Calculated properties

- ZnTe in P6_422, +2.25% uniaxial strain along [0001], other dimensions held: HSE06 lowest optical phonon frequency at Γ (imaginary shown as negative) 50.37 cm^-1
- LuWO4 in P2/c, at 20 GPa: r²SCAN+SOC average volume per atom 10.7 Å3/atom
- Rb4US5 in I4/m: r²SCAN+rVV10 shortest U–S bond length 2.54 Å, shortest Rb–S bond length 3.24 Å
- SrAg8Al4 in I4/mmm: r2SCAN theoretical density 7.12 g/cm³, cohesive energy Ec 3.08 eV atom⁻¹, total density of states (TDOS) at EF 0.293 per eV per atom
- Sr7O(BO3)4 in C2/c: r2SCAN heat of formation -3.04 eV atom⁻¹
- Ca4As3 in Pbam, point defect O(As), site 4g at 0.14 0.86 0: HSE06 (remark: further charges may be stable) (0/1+) level relative to the valence band maximum 1.08 eV, donor ionization energy (0/1+) 0.05 eV
- AlB2-type CrB2: MACE-MPA-0 (machine-learned potential) lowest optical phonon frequency at Γ (imaginary shown as negative) 372.6 cm^-1
- Cmcm ZrSi2(010) on P-3m1 TiTe2(0001): r²SCAN+rVV10 work of separation 1.58 J m⁻², minimum distance across the interface d_min 2.86 Å, contact potential Vc -1.59 eV